Formula	Symmetry	Method	Result
MoRePt2	Pmm2	r²SCAN	volume of the conventional unit cell (4 atoms) 59.76 Å³
SiC	Pmma	PBEsol	volume of the conventional unit cell (Z = 2) 42.64 Å³; volume per atom 10.66 Å³
RbAlSi	P-6m2	AM05	volume of the conventional unit cell 90.24 Å³; number of formula units Z 1
hexagonal BaMg6Ag4	P-6m2	r²SCAN	volume of the conventional unit cell 249.7 Å³; number of atoms in the cell 11
tetragonal MnGa2	P4/mmm	optB88-vdW	volume of the conventional unit cell 48.77 Å³; number of formula units Z 1
orthorhombic HfFeSi3	Amm2	r²SCAN	volume of the conventional unit cell 292.2 Å³; number of formula units Z 4; volume per atom 14.61 Å³
trigonal Ca2Zn2S3Se	P3m1	PET-MAD-S 1.6+D3(BJ) (machine-learned potential)	volume of the conventional unit cell 202.9 Å³; number of formula units Z 1
orthorhombic Rb2Ag8Te3Se3	Pmm2	MACE-MPA-0 (machine-learned potential)	volume of the conventional unit cell 439.6 Å³; number of formula units Z 1